Computed values

- Na2Mn3Br8 (space group R-3m): r2SCAN+U+rVV10 mean atomic volume 27.9 Å³/atom